* EuPdHg2 [Cmcm]: r2SCAN+rVV10 (remark: the magnetic order is undecided) total magnetic moment per atom 0.00 μB/atom